Simulation summary

Compound & Space group & Functional & Modulus of rigidity [GPa] & Modulus of elasticity [GPa] \\
\hline
triclinic Mo₇TaGdCa₈Sr₇Ba₈O₄₈ & #1 & r2SCAN & 57 & 149 \\